Simulation summary

DFT-PBEsol predicts that rhombohedral Ga2Al3N5 [R3m, rhombohedral] has a birefringence n∥ − n⊥ relative to the optic axis of -0.005.